Computed values

AlCu2GaSTe3 (P1)
functional: r²SCAN+D3(BJ)-ATM
remark: doubtful: it includes the strain energy of another functional's geometry
energy relative to the composition-weighted average of Cu2Al2STe3 and Cu2Ga2STe3 in their C2 forms: 0.450 meV per atom